{"compound": "LiNi5", "space_group": "Cmmm", "method": "GGA-PBEsol", "total magnetic moment per atom [Bohr magnetons per atom]": 0.42}
{"compound": "Ba5NiCu4", "space_group": "Cmcm", "method": "r2SCAN meta-GGA", "total magnetic moment per atom [Bohr magnetons per atom]": 0.00}
{"compound": "NiAgCu3", "space_group": "R3m", "method": "HSE03", "total magnetic moment per atom [Bohr magnetons per atom]": 0.20}
{"compound": "ThMo2O8", "space_group": "I4/m", "method": "r2SCAN meta-GGA", "total magnetic moment per atom [Bohr magnetons per atom]": 0.00}
{"compound": "CrZn2Al8", "space_group": "C2/m", "method": "r2SCAN meta-GGA", "total magnetic moment per atom [Bohr magnetons per atom]": 0.24}
{"compound": "Sb3Te2", "space_group": "R-3m", "method": "r²SCAN+rVV10", "total magnetic moment per atom [Bohr magnetons per atom]": 0.00}
{"compound": "AgVTeO5", "space_group": "P21/c", "method": "r²SCAN+rVV10", "total magnetic moment per atom [Bohr magnetons per atom]": 0.00}
{"compound": "Au2Sn2O3", "space_group": "Pm", "method": "r²SCAN+rVV10", "total magnetic moment per atom [Bohr magnetons per atom]": 0.00}
{"compound": "K2BaMnV2O8", "space_group": "P-3m1", "system": "-1% biaxial strain in the (11-20) plane", "method": "GGA-PBEsol", "total magnetic moment per atom [Bohr magnetons per atom]": 0.36}
{"compound": "Y3GaO6", "space_group": "Cmc21", "method": "r²SCAN0", "total magnetic moment per atom [Bohr magnetons per atom]": 0.00}
{"compound": "Ti5Al2C2N", "space_group": "R-3m", "method": "r2SCAN meta-GGA", "total magnetic moment per atom [Bohr magnetons per atom]": 0.00}
{"compound": "Ba3O", "space_group": "Cmme", "method": "r2SCAN meta-GGA", "remark": "the magnetic order is undecided", "total magnetic moment per atom [Bohr magnetons per atom]": 0.12}